At the r²SCAN level, Cs3Ag in P63/mcm shows a volume of the conventional unit cell of 698.9 Å³ and a number of formula units Z of 2.
According to MACE-MPA-0 (machine-learned potential), hafnium orthosilicate (HfSiO$_4$) in P2$_1$ has a volume of the conventional unit cell (24 atoms) of 490.2 Å³.
At the MACE-MPA-0 (machine-learned potential) level, AgCuAl2 in P63mc shows a volume of the conventional unit cell of 125.9 Å³ and a number of atoms in the cell of 8.
At the r2SCAN+U level, Bi2CoO6 in P42/mnm shows a volume of the conventional unit cell of 229.3 Å³ and a number of formula units Z of 2.
According to SevenNet-l3i5 (machine-learned potential), MoCo$_4$Rh$_2$Ga in P4/mmm has a volume of the conventional unit cell (Z = 1) of 100.6 Å³ and a volume per atom of 12.57 Å³.
At the HSEsol level, inverse Heusler Co$_2$NiGa shows a volume of the conventional unit cell (16 atoms) of 181.8 Å³.
At the r²SCAN level, Nb$_6$Mo$_5$Mn in Immm shows a volume of the conventional unit cell of 397.0 Å³, a number of formula units Z of 2 and a volume per atom of 16.54 Å³.
At the LDA level, zinc dichloride (ZnCl$_2$) in R$\bar{3}$m shows a volume of the conventional unit cell (hexagonal axes) of 178.4 Å³ and a number of atoms in the cell of 9.